First-principles data

1. indium titanate (In2TiO5) (space group Pnma): r²SCAN equilibrium volume at room temperature 12.02 Å^3/atom, density at room temperature 6.17 g/cm³, static-lattice bulk modulus 180 GPa, volumetric elastic modulus at 0 K 176 GPa, volumetric elastic modulus at room temperature 174 GPa, isobaric heat capacity at room temperature 156.8 J/(mol K) [measured: density = 6.25 g/cm³ (measured density)]
2. titanium(III) nitride (TiN) (space group P-6m2): PBEsol+DMFT electronic specific heat coefficient 8.712 mJ/(mol K²) [measured: TiN (Fm-3m): Sommerfeld coefficient = 2.5 mJ/(mol K²) (low-temperature specific heat)]
3. CdPd5Zn2 (space group P4/mmm): PBEsol+DMFT electronic specific heat coefficient 6.088 mJ/(mol K²)
4. Fe3V2Si (space group P6_3/mmc): PBEsol+DMFT electronic specific heat coefficient 71.16 mJ/(mol K²)
5. Ir3Ba2O9 (space group I23): r²SCAN formation energy relative to the convex hull 0.0 meV per atom, energy of cohesion 5.24 eV atom⁻¹, DOS at the Fermi level 0.33 per eV per atom, band value of the electronic specific heat coefficient 10.9 mJ/(mol K²), mass density 7.82 g/cm³, ΔH_f (incl. SOC) -1.626 eV atom⁻¹
6. Ga3PtV4 (space group P-4m2), double counting: fixed, bands: pbesol, kelvin: 600: PBEsol+DMFT at 600 K with a fixed double counting magnetic-ion character at the poorer band edge in DMFT, set to 0 if gapless or if a wide band determines the gap 0.00 %, electronic heat capacity coefficient by DMFT 36.0 mJ/(mol K²)
7. Cu2LaP2 (space group I4/mmm): r²SCAN formation energy relative to the convex hull 0.0 meV per atom, energy of cohesion 4.53 eV atom⁻¹, DOS at the Fermi level 0.30 per eV per atom, band value of the electronic specific heat coefficient 3.55 mJ/(mol K²), mass density 6.38 g/cm³
8. Rb3Se2S (space group P-62m): r²SCAN, harmonic r2SCAN first phonon gap ω_top/ω_bottom (no gap = 1) 1.65, zero-point energy (r2SCAN) 18.7 meV per atom, r²SCAN-calculated S_vib at 298 K 289.2 J/(mol K)
9. Ag2CuIn (space group P4/mmm): r²SCAN lowest optical-branch frequency at the BZ center (negative for an imaginary mode) 78.29 cm-1, isotropically averaged linear thermal expansion coefficient (TEC) at room temperature 23.52 ppm/°C, macroscopic Grüneisen parameter at room temperature 2.868, constant-pressure heat capacity at room temperature 104.24 J/(mol K), entropy at 298.15 K 178.36 J/(mol K)
10. PbZrO3 (space group Pbam): r²SCAN heat capacity at 50 K and constant volume 28.0 J/(mol K), heat capacity at 100 K and constant volume 56.0 J/(mol K), heat capacity at 200 K and constant volume 89.5 J/(mol K), heat capacity at 298 K and constant volume 104.5 J/(mol K), heat capacity at 600 K and constant volume 118.5 J/(mol K), heat capacity at 1000 K and constant volume 122.5 J/(mol K)
11. Ni9Hf2Sc (space group P4/mmm): r²SCAN formation energy relative to the convex hull 16 meV per atom, energy of cohesion 5.34 eV atom⁻¹, DOS at the Fermi level 0.38 per eV per atom, band value of the electronic specific heat coefficient 10.8 mJ/(mol K²), mass density 10.3 g/cm³, ΔH_f (incl. SOC) -0.455 eV atom⁻¹
12. CuLi3O3 (space group P4_2/mnm): r²SCAN heat capacity at 50 K and constant volume 11.2 J/(mol K), heat capacity at 100 K and constant volume 37.1 J/(mol K), heat capacity at 200 K and constant volume 91.0 J/(mol K), heat capacity at 298 K and constant volume 124.6 J/(mol K), heat capacity at 600 K and constant volume 158.9 J/(mol K), heat capacity at 1000 K and constant volume 168.7 J/(mol K)